Simulation summary

Mg-In-Bi compound Mg2InBi (P4/mmm, no. 123), P on the Bi site (P_{Bi}), 1 in every 8 substituted
functional: DFT (r2SCAN)
electronic DOS in a window of about ±0.4 eV centered on the Fermi energy: 0.352 states/eV per atom